{"compound": "amorphous Si62Al19Ba10Y9 oxynitride with 47% N", "method": "r²SCAN with HSE06's shift", "remark": "a learned potential made the glass", "calculated Tauc gap [eV]": 5.004, "optical constant n at 633 nm": 1.831}
{"compound": "amorphous 49.1Nb2O5·36.1Ta2O5·14.8GeO2", "method": "r²SCAN with HSE06's shift", "remark": "a learned potential made the glass", "calculated Tauc gap [eV]": 4.304, "optical constant n at 633 nm": 2.112}
{"compound": "amorphous Al0.68Si0.32O0.992N0.446", "method": "r²SCAN with HSE06's shift", "remark": "a learned potential made the glass", "calculated Tauc gap [eV]": 4.863, "optical constant n at 633 nm": 1.775}
{"compound": "amorphous 68.6SnO2·18.3In2O3·13GeO2", "method": "r²SCAN with HSE06's shift", "remark": "a learned potential made the glass", "calculated Tauc gap [eV]": 2.300, "optical constant n at 633 nm": 2.059}
{"compound": "amorphous (HfO2)0.5(ZrO2)0.27(SiO2)0.23", "method": "r²SCAN with HSE06's shift", "remark": "a learned potential made the glass", "calculated Tauc gap [eV]": 5.454, "optical constant n at 633 nm": 1.974}
{"compound": "amorphous Zr62Hf38 oxide", "method": "r²SCAN with HSE06's shift", "remark": "a learned potential made the glass", "calculated Tauc gap [eV]": 5.175, "optical constant n at 633 nm": 2.156}
{"compound": "amorphous 83SnO2·11.1Al2O3·5.8Ga2O3", "method": "r²SCAN with HSE06's shift", "remark": "a learned potential made the glass", "calculated Tauc gap [eV]": 2.658, "optical constant n at 633 nm": 1.997}
{"compound": "amorphous Sb5Se95", "method": "r²SCAN with HSE06's shift", "remark": "a learned potential made the glass; this method failed a lab check: Tauc gap, between like materials", "calculated Tauc gap [eV]": 1.445}